Calculated properties

At the rev-vdW-DF2 level, a neutral vacancy on the Cu sublattice (V$_\text{Cu}$) in TiIrCuAl (space group No. 216) (32-atom supercell, referenced to the pure elements) (remark: doubtful: it includes the strain energy of another functional's geometry) shows a defect formation energy of 0.32 eV.
According to r2SCAN+rVV10, a neutral vacancy on the Se sublattice (V$_\text{Se}$) in Sb$_{16}$Se$_3$ (space group No. 166) (Se-rich growth conditions, 6c site at fractional coordinates (0, 0, 0.36)) (remark: ends as Sb on Se's site beside a vacancy of Sb) has a defect formation energy of 1.04 eV.
According to DFT (r2SCAN), a neutral Cd-on-Ge antisite in Ag2CdGeTe4 (space group I-4) (32-atom cell, from the pure elements) has a defect formation energy of 0.09 eV.
At the r2SCAN+rVV10 level, a neutral vacancy on the Se sublattice (V$_\text{Se}$) in β-SnSe (space group No. 63) (μ_Se at the Se-rich limit) (remark: Another defect let the crystal relax to a form that is 6 meV per atom lower, so the crystal is unstable at 0 K, and these numbers are for the undistorted form) shows a defect formation energy of 2.35 eV.
According to DFT (r2SCAN), a neutral vacancy on the Ag sublattice (v$_\text{Ag}$) in SrAgVO$_4$ (space group No. 11) (28-atom supercell, referenced to the pure elements) (remark: doubtful: it includes the strain energy of another functional's geometry) has a defect formation energy of 1.05 eV.
According to hybrid DFT (HSE06), a neutral vacancy on the Zn sublattice (V$_\text{Zn}$) in ScZnGa$_5$ (space group No. 123) (28-atom supercell, referenced to the pure elements) (remark: doubtful: it includes the strain energy of another functional's geometry) has a defect formation energy of -0.65 eV.
At the DFT (r2SCAN) level, a neutral vacancy on the O sublattice (V$_\text{O}$) in β-CaSiO$_3$ (space group No. 2) (2i site at (0.23, 0.13, 0.52), O-rich conditions) shows a defect formation energy of 5.88 eV.
At the DFT (r2SCAN) level, a neutral C vacancy in Co2C (space group Pnnm) (C-rich) shows a defect formation energy of 0.41 eV.
According to DFT (r2SCAN), a neutral vacancy on the Co sublattice (V$_\text{Co}$) (site 2 of 2) in MoRu$_4$Co$_3$ (space group No. 35) (32-atom supercell, referenced to the pure elements) (remark: doubtful) has a defect formation energy of 2.41 eV.
At the DFT (r2SCAN) level, a neutral vacancy on the S sublattice (V$_\text{S}$) (site 3 of 4) in Ta$_2$NbWS$_8$ (space group No. 187) (36-atom supercell, referenced to the pure elements) (remark: doubtful: it includes the strain energy of another functional's geometry) shows a defect formation energy of 2.73 eV.
According to r2SCAN+SOC, a neutral Te antisite on the As site (Te$_\text{As}$) in Sc$_8$As$_3$Te$_4$S (space group No. 166) (32-atom supercell, referenced to the pure elements) has a defect formation energy of 1.02 eV.
According to DFT (r2SCAN), a neutral vacancy on the O sublattice (V$_\text{O}$) in tetragonal perovskite SrHfO$_3$ (4a position, fractional coordinates 0, 0, 0.25, oxygen-rich environment) has a defect formation energy of 7.10 eV.
According to r2SCAN+SOC, a neutral vacancy on the Ta sublattice (V$_\text{Ta}$) in TaPt$_6$Ga (space group No. 123) (32-atom supercell, referenced to the pure elements) (remark: doubtful: it includes the strain energy of another functional's geometry) has a defect formation energy of 3.11 eV.
At the SevenNet-0 (machine-learned potential) level, a neutral Si antisite on the Cu site (Si$_\text{Cu}$) in ScCu$_2$Si (space group No. 63) (32-atom supercell, referenced to the pure elements) shows a defect formation energy of -0.26 eV.
According to DFT (r2SCAN), a neutral Fe vacancy in FeGa5 (space group I4/mcm) (Fe-rich) has a defect formation energy of 1.02 eV.
At the mBEEF level, neutral interstitial Sn (Sn$_\text{i}$) in AgAuSn (space group No. 216) (24-atom supercell, referenced to the pure elements) (remark: doubtful: it includes the strain energy of another functional's geometry) shows a defect formation energy of 1.14 eV.
According to PET-OMAD-S (machine-learned potential), a neutral Ti antisite on the Ta site (Ti$_\text{Ta}$) (site 1 of 2) in Ti$_4$Ta$_3$NbC$_8$ (space group No. 2) (32-atom supercell, referenced to the pure elements) has a defect formation energy of -0.47 eV.
According to DFT (PBEsol), a neutral vacancy on the Ir sublattice (V$_\text{Ir}$) (site 1 of 3) in La$_2$Ir$_4$ZnGe$_3$ (space group No. 115) (30-atom supercell, referenced to the pure elements) has a defect formation energy of 1.58 eV.
According to mBEEF, a neutral Zn-on-Hg antisite (site 2 of 2) in Cd5Hg2ZnS8 (space group Cm) (48-atom cell, from the pure elements) (remark: doubtful: it includes the strain energy of another functional's geometry) has a defect formation energy of -1.43 eV.
According to r2SCAN+rVV10, a neutral S vacancy in In2SiS3 (space group P-1) (S-rich) has a defect formation energy of 2.33 eV.
At the MACE-MPA-0 (machine-learned potential) level, a neutral Li antisite on the Ba site (Li$_\text{Ba}$) (site 1 of 2) in LiBa$_3$Nb$_2$O$_9$ (space group No. 164) (45-atom supercell, referenced to the pure elements) shows a defect formation energy of 4.94 eV.
At the r2SCAN+SOC level, a neutral Sn-on-Cu antisite in AuCuIn2Sn4 (space group P3m1) (32-atom cell, from the pure elements) shows a defect formation energy of 0.69 eV.
At the DFT (r2SCAN) level, a neutral Cu vacancy in NbPtCu (space group P-6m2) (36-atom cell, from the pure elements) (remark: doubtful) shows a defect formation energy of 1.26 eV.
According to PBEsol+D3, a neutral Hg-on-Zn antisite (site 3 of 4) in Cd3HgZn4S8 (space group Pm) (32-atom cell, from the pure elements) has a defect formation energy of 0.87 eV.